DFT results

ordered Ga0.5Al0.5P [R3m] was studied in PBEsol, where its volume of the conventional unit cell (hexagonal axes) equals 243.6 Å³ and its number of atoms in the cell equals 12.

Within PBEsol, AgYTeSe [P2/m] is found to have a unit cell volume (Z = 2) of 203.4 Å³ and a volume per atom of 25.42 Å³.

Within r²SCAN, Sn3HfO8 [Pmmm] is found to have a cell volume of 293.3 Å³ and a number of formula units Z of 2.

Within r2SCAN+rVV10, lutetium hydride oxide (LuHO) [Pnma] is found to have a unit-cell volume of 133.0 Å³ and a number of formula units Z of 4.

USr2Rb2O6 [C2/m] was studied in r²SCAN, where its unit-cell volume (22 atoms) equals 445.1 Å³.

Within LDA, AuAlI4 [R-3m] is found to have a unit-cell volume (hexagonal axes) of 543.8 Å³ and a number of formula units Z of 3.

Within PBEsol, PtCoIr2 [P4mm] is found to have a cell volume (4 atoms) of 53.73 Å³.

S2O3Br3 [P1] was studied in r2SCAN+D4, where its cell volume V equals 426.2 Å³, its number of atoms in the cell equals 16 and its volume per atom equals 26.64 Å³.